First-principles data

According to r2SCAN with spin–orbit coupling, Ba2VO3(PO4) (space group Cm) has an energy separation of the spin-split valence bands of 0.00 meV and a conduction-band spin splitting Δc of 0.00 meV.